Crystal, Space group, Case, experiment, Theory, Remark, Result
cobalt pyrophosphate, P-1, -, -, r²SCAN+U, -, "dE_g/dP -5.4 meV/GPa; calculated hydrostatic deformation potential of the gap (dE_g/dlnV) 0.74 eV; calculated dE_g^dir/d ln V 0.51 eV; volume dependence of the magnetic moment, ∂ln m/∂ln V 0.05; bulk modulus B 138 GPa"
La4SeS3O4, Cm, -, -, LAK, doubtful, hole effective mass mh* harmonically averaged over directions 0.883 m_e
Ag3Cu3P2S8, P1, "As_S, 1a (0.86, 0.82, 0.28)", -, r²SCAN with HSE06 band edges, further charges may be stable, "spectral width of the emission at T = 300 K (e⁻ capture, initial q = 0) 0.21 eV"
Ca2MnGeO6, P21/c, -, -, r²SCAN+U, -, first-neighbor distance r(Ge–O) 1.89 Å; first-neighbor distance r(Mn–O) 1.91 Å; first-neighbor distance r(Ca–O) 2.32 Å
manganese dioxide, P63mc, -, -, r²SCAN+U+rVV10 shifted to the HSE06 gap, -, absorption threshold for vertical transitions at α = 1 μm⁻¹ 3.47 eV; calculated absorption threshold measured from the band-gap energy 0.16 eV; absorption threshold for vertical transitions at α = 10 μm⁻¹ 3.81 eV; direct absorption coefficient at 589 nm 0.00 per μm; photovoltaic efficiency limit of a 0.5 μm film from direct optical transitions 1.3 %
Hf2IClBr4, Pm, -, -, HSE06+D3(BJ), -, formation energy from the elements -1.65 eV/atom
L12 PtPd3, -, -, -, HSE, -, lowest Γ-point phonon frequency excluding acoustic modes (imaginary reported as negative) 133.7 cm-1
dreyerite (bismuth vanadate), -, -, BiVO4 (C2/c): bulk modulus = 150 GPa, r²SCAN, -, bulk modulus B0 125 GPa